Q: What does r2SCAN+U+rVV10 give for rubidium potassium iron bromide (RbKFe2Br8) (P-1)?
A: The unit cell volume is 431.8 Å³, the number of formula units Z is 1 and the volume per atom is 35.98 Å³.